{"formula": "palladium bromide", "sg": "Pnnm, #58", "xc": "r2SCAN+rVV10", "cell volume [Å³]": 158.1, "number of atoms in the cell": 6}
{"formula": "bismuth scandate", "sg": "I4/mcm, #140", "xc": "PBE", "cell volume (Z = 4) [Å³]": 267.2}
{"formula": "magnesium nickel vanadium oxide Mg3Ni3VO8", "sg": "C2/m, #12", "xc": "PBE+U", "cell volume [Å³]": 302.7, "number of formula units Z": 2}
{"formula": "PbGeO2", "sg": "P4mm", "xc": "r2SCAN+rVV10", "cell volume (Z = 1) [Å³]": 63.12, "volume per atom [Å³]": 15.78}
{"formula": "K6S2Se", "sg": "I4/mmm", "xc": "PBEsol", "cell volume (Z = 2) [Å³]": 616.6}
{"formula": "paraelectric hexagonal YGaO3", "xc": "r2SCAN", "cell volume (Z = 2) [Å³]": 123.6}
{"formula": "BaReO4Cl", "sg": "I-4, #82", "xc": "r2SCAN", "cell volume [Å³]": 300.7, "number of formula units Z": 2, "volume per atom [Å³]": 21.48}
{"formula": "LuCu6O8I", "sg": "Fm-3m, #225", "xc": "r2SCAN+U", "cell volume (64 atoms) [Å³]": 784.6}
{"formula": "gamma-Cu3SbS3", "xc": "r2SCAN", "cell volume [Å³]": 535.9, "number of atoms in the cell": 28}
{"formula": "yttrium copper carbide YCuC", "sg": "P42/mmc, #131", "xc": "PET-OMat-S (machine-learned potential)", "cell volume (6 atoms) [Å³]": 95.55}
{"formula": "rhenium osmium nitride Re3OsN", "sg": "P63mc, #186", "xc": "r2SCAN", "cell volume [Å³]": 126.0, "number of formula units Z": 2}
{"formula": "Zr-Ta-Pd compound ZrTaPd4", "sg": "Cmmm, #65", "xc": "r2SCAN", "cell volume (12 atoms) [Å³]": 197.2, "volume per atom [Å³]": 16.43}
{"formula": "magnesium nickel fluoride MgNiF4", "sg": "Cmmm, #65", "xc": "SevenNet-l3i5 (machine-learned potential)", "cell volume (Z = 2) [Å³]": 137.8}
{"formula": "Ga4Sb3As", "sg": "P3m1, #156", "xc": "r2SCAN", "cell volume [Å³]": 218.5, "number of atoms in the cell": 8}
{"formula": "Rh7In3Sn6", "sg": "P-31m", "xc": "r2SCAN", "cell volume (16 atoms) [Å³]": 294.7}
{"formula": "magnesium zinc titanium oxide MgZnTi2O6", "sg": "R3, #146", "xc": "HSE06", "cell volume (hexagonal axes) [Å³]": 307.5, "number of formula units Z": 3}